First-principles data

Ni₂Pt₃Fe (space group P1̄) (P1̄ site ordering) was studied in HSE (remark: doubtful: it includes the strain energy of another functional's geometry), where its energy relative to the C2/m order equals -23.50 meV/atom.

Within TPSS, PbZrSr₂O₆ (space group Pmma) (remark: doubtful: it includes the strain energy of another functional's geometry) is found to have an energy relative to the C2/m order of 2.496 meV/atom.